## Pb<sub>5</sub>MgSe<sub>6</sub> [C2/m]
PBEsol results
unit cell volume: 651.4 Å³
number of formula units Z: 2

## ordered In<sub>0.5</sub>Al<sub>0.25</sub>Ga<sub>0.25</sub>P<sub>0.5</sub>As<sub>0.5</sub> [Pm]
SevenNet-0 (machine-learned potential) results
volume of the unit cell: 197.7 Å³
number of atoms in the cell: 8

## Zn<sub>2</sub>GaAl [R-3m]
r2SCAN+rVV10 results
unit cell volume (hexagonal axes): 370.8 Å³
number of formula units Z: 6

## MgZn2O3 [I4/mmm]
PBEsol results
cell volume V (12 atoms): 115.6 Å³
volume per atom: 9.631 Å³

## TiW2Co9 [R-3m]
r2SCAN results
cell volume (hexagonal axes): 407.9 Å³
number of formula units Z: 3

## Tm [Fm-3m]
CHGNet 0.3.0 (machine-learned potential) results
unit-cell volume (4 atoms): 120.7 Å³
volume per atom: 30.17 Å³

## CrCoNi3 [Cm]
r2SCAN results
unit-cell volume (Z = 2): 109.4 Å³

## ThCr2Si2-type BaZn<sub>2</sub>P<sub>2</sub>
PBEsol results
unit cell volume (Z = 2): 203.9 Å³

## ScAlN2 [P3m1]
PBE results
unit cell volume (4 atoms): 50.20 Å³

## Nb<sub>8</sub>Sn<sub>3</sub>C<sub>6</sub> [P-6m2]
r2SCAN+rVV10 results
unit-cell volume: 240.6 Å³
number of atoms in the cell: 17

## Zr<sub>2</sub>Nb<sub>2</sub>Pd [I4/mmm]
SCAN results
unit cell volume (Z = 2): 188.7 Å³

## MgSc<sub>3</sub>Ru<sub>2</sub> [P4/mmm]
HSE06 results
cell volume V: 113.4 Å³
number of formula units Z: 1

## Ga2CS [I-42d]
LDA results
unit cell volume (16 atoms): 250.7 Å³

## Sc2GeSe [Cmcm]
r2SCAN results
volume of the unit cell: 315.7 Å³
number of formula units Z: 4

## BiCr<sub>2</sub>FeO<sub>6</sub> [R3]
PBE+U results
volume of the unit cell (hexagonal axes): 349.5 Å³
number of formula units Z: 3
volume per atom: 11.65 Å³

## Al<sub>4</sub>Si<sub>4</sub>C<sub>7</sub> [R-3m]
r2SCAN results
unit cell volume (hexagonal axes, Z = 3): 488.2 Å³
volume per atom: 10.85 Å³

## Ni<sub>2</sub>MnIn [Fm-3m]
PBEsol results
conventional cell volume (Z = 4): 211.7 Å³
volume per atom: 13.23 Å³

## Li<sub>2</sub>Sr<sub>2</sub>Ge<sub>3</sub> [Cmcm]
r2SCAN+rVV10 results
cell volume V: 646.2 Å³
number of formula units Z: 4

## Sn<sub>2</sub>Ta<sub>2</sub>O<sub>7</sub> [C2/m]
r2SCAN results
unit-cell volume (22 atoms): 307.6 Å³

## BaSr<sub>2</sub>Ga<sub>3</sub> [P-1]
PBEsol results
cell volume: 411.9 Å³
number of atoms in the cell: 12
volume per atom: 34.32 Å³

## Li<sub>3</sub>Ti<sub>2</sub>O<sub>5</sub> [Immm]
r2SCAN+U results
unit cell volume: 173.0 Å³
number of atoms in the cell: 20

## TaNbNiAl [F-43m]
PBEsol results
cell volume V (16 atoms): 242.5 Å³
volume per atom: 15.15 Å³

## ScNbFeSiGe [Cm]
PBEsol results
conventional cell volume (20 atoms): 306.4 Å³

## elpasolite Cs<sub>2</sub>NaYF<sub>6</sub> [Fm-3m]
WC results
unit cell volume: 731.1 Å³
number of atoms in the cell: 40